Computed values

DFT (r2SCAN) predicts that Sc3PtAg2 [Cmmm] has a DOS(EF) (with SOC) of 0.64 per eV per atom.
DFT (PBEsol) gives YZrZn4 [F-43m] (on the lattice of YZrAl4) (remark: without LO-TO splitting) a maximum zone-center phonon frequency (no LO-TO splitting) of 207 cm⁻¹.
r2SCAN+U predicts that Mn(SO4)2 [R3] has an ab-plane hole mass of 35 m₀ and an effective mass of holes in the c direction of 22 m₀.
r2SCAN with spin–orbit coupling predicts that Ca6N3IBr2 [P-3m1] has a SOC-corrected r2SCAN band gap of 2.57 eV.
hybrid DFT (HSE06) gives a (10-10) slab of V2W [P-3m1] (11.0 Å thick film) a DOS near EF (about ±0.2 eV) of 0.780 states/eV per atom.
r2SCAN+U+rVV10 predicts that C14H26MnO20S2 [P-1] has a S quadrupolar coupling magnitude of 3.43 MHz and a frequency of the uppermost S NQR line of 1.85 MHz.
r2SCAN+rVV10 gives a K2PtCl6(100) (Fm-3m)/IrF3(10-11) (R-3c) stack a W_sep of 0.919 J/m², a shortest interatomic distance across the interface of 2.25 Å and an interface dipole of -2.88 eV.
PET-MAD-S 1.6 (machine-learned potential) gives Ag2CuAl [P4mm] (remark: doubtful: it relaxed to a cell whose proportions differ from the given one's by over 8%; without LO-TO splitting) a maximum zone-center phonon frequency (no LO-TO splitting) of 266 cm⁻¹.
DFT (r2SCAN) gives NaSbSeS [R3m] a convex hull distance ΔE_hull of 52 meV per atom, a cohesive energy Ec of 3.01 eV/atom, a ρ of 4.37 g/cm3 and a formation energy with SOC of -0.723 eV/atom.
DFT (r2SCAN) predicts that Ni2ZnP2 [C2/m] (remark: metallic, and in good metals electrons carry most of the heat) has a B/G of 2.41, a longitudinal acoustic velocity of 6.10 km s⁻¹, a transverse acoustic velocity of 3.15 km s⁻¹, an average sound velocity of 3.53 km s⁻¹, a θ_Debye of 447 K and a κL,min of 1.3 W/mK.
Boltzmann equation in r2SCAN+rVV10 predicts that rucklidgeite (PbBi2Te4) has a relative coherence contribution to the lattice thermal conductivity at 300 K (BTE, r2SCAN) of 11.30 %, a κL anisotropy (max/min) at 300 K from the r²SCAN phonon BTE of 2.09, a lattice contribution to the thermal conductivity along the least conducting axis at 300 K, calculated by solving the BTE with the r²SCAN functional of 0.73 W/mK, a mean relative spectral width of the phonon modes at 300 K from Boltzmann transport theory at the r²SCAN level of 2.53 % and an orientation-averaged phonon thermal conductivity at 300 K from r²SCAN Boltzmann transport calculations of 1.26 W/mK.
HSE06 with spin–orbit coupling gives electrons in the conduction band of rock-salt CaTe a Seebeck coefficient at 300 K and a carrier concentration of 1e+18 cm⁻³ of -477 uV/K, a Seebeck coefficient at 300 K and a carrier concentration of 1e+19 cm⁻³ of -282 uV/K, a Seebeck coefficient at 300 K and a carrier concentration of 1e+20 cm⁻³ of -112 uV/K and a Seebeck coefficient at 300 K and a carrier concentration of 1e+21 cm⁻³ of -28 uV/K.
DFT (r2SCAN) gives Pt2Ga [P63/mmc] a Pt 5d partial density of states at the Fermi level per eV per Pt atom of 0.21, a Ga 4s partial density of states at the Fermi level per eV per Ga atom of 0.028 and a Ga 4p partial density of states at the Fermi level per eV per Ga atom of 0.15.
DFT (r2SCAN) predicts that BaTi2PdAs4 [Pbcm] has an E_f of -0.9 eV/atom.
DFT (PBEsol) gives UTi2 [Fd-3m] an atomic volume of 18 Å3/atom.
OFR2 predicts that W2CoIr [Pmma] (1 + 1 superlattice) (remark: doubtful: it includes the strain energy of another functional's geometry) has an E_f of -0.1 eV/atom.
r2SCAN+rVV10 gives a Pt3Si(10-1) (C2/m)/Co2FeAl(110) (Fm-3m) stack a W_sep of 3.96 J/m², a shortest interatomic distance across the interface of 2.20 Å and an interfacial contact potential of 0.42 eV.
PET-MAD gives a (010) slab of Ni6Ge3Sb [Pmc21] a machine learning force field (MLFF) energy of nondissociative H2 adsorption at MLFF-relaxed geometries of -0.18 eV.
r2SCAN+D4 gives Ta3Te2 [I4/mmm] (remark: with spin-orbit coupling) a decomposition energy (negative if stable) of 32 meV per atom.
r2SCAN+U predicts that Fe2O(PO4) [C2/c] has a net magnetic moment μ of 0.0 μB per atom.
DFT (r2SCAN) predicts that TaMnRhGa [F-43m] has a B/G of 1.96, a longitudinal acoustic velocity of 5.72 km s⁻¹, a transverse acoustic velocity of 3.15 km s⁻¹, an average sound velocity of 3.51 km s⁻¹, a θ_Debye of 435 K and a κL,min of 1.2 W/mK.
DFT (r2SCAN) gives Y4Ni3Ir [Pmm2] an Y 4d electron count per atom (filled states) of 2.1, a centre of gravity of the occupied Y 4d states with respect to the Fermi energy of -2.17 eV, a Ni 3d electron count per atom (filled states) of 8.9, a centre of gravity of the occupied Ni 3d states with respect to the Fermi energy of -1.80 eV, an Ir 5d electron count per atom (filled states) of 8.2 and a centre of gravity of the occupied Ir 5d states with respect to the Fermi energy of -2.64 eV.
DFT (r2SCAN) predicts that Sc2Ti6WN9 [R3m] has a ρ of 6.40 g/cm3, a cohesive energy Ec of 6.64 eV/atom and an electronic DOS g(EF) of 0.30 per eV per atom.
DFT (r2SCAN) gives Pb2NpTeO8 [P21/c] an electron DOS effective mass of 9.2 m₀, a NC (300 K) of 7e+20 per cm³, an energy separation to the next conduction band of the same spin of 0.00 eV, an exchange splitting between the conduction band minima of the two spin channels of 0.15 eV, a hole DOS effective mass of 31 m₀ and a NV (300 K) of 4.2e+21 per cm³.
DFT (r2SCAN) gives delafossite CuScO2 [R-3m] an E_f of -2.6 eV/atom.
hybrid DFT (HSE06) gives La2Co2Sn [C2/c] a calculated band gap Eg of 0.0 eV.
DFT (r2SCAN) gives KAuSe2O8 [P-1] (remark: doubtful: two programs disagree under PBEsol) a b of 5.715 Å and a lattice parameter c of 9.020 Å.
hybrid DFT (HSE06) predicts that the Sn 3d5/2 core level of tetragonal perovskite SrSnO3 has a binding energy below the valence band edge of 480.78 eV.
r2SCAN+rVV10 predicts that a-(Ta2O5)0.504(GeO2)0.496 (remark: a learned potential made the glass) has a Cahill-Watson-Pohl minimum thermal conductivity at T = 300 K of 0.74 W/mK, a high-temperature minimum thermal conductivity (Cahill model) of 0.78 W/mK, a longitudinal sound velocity of 3.85 km s⁻¹ and a transverse elastic wave velocity of 2.24 km s⁻¹.
r2SCAN+rVV10 gives Nb2NiTe2Se4 [C2/m] a CIELAB lightness of 67, a redness (a*) of 5, a b* value of -1 and a chroma C* of 6.
r2SCAN+U+rVV10 predicts that CrICl2 [C2/m] has an interlayer slip barrier per unit area of 2.32 meV/Å^2 and a sliding energy barrier (higher value if there are two interlayer gaps) of 2.32 meV/Å^2.
DFT (r2SCAN) predicts that a (0001) slab of In3Te2 [R-3m] has a surface energy per unit area of 0.2 J/m².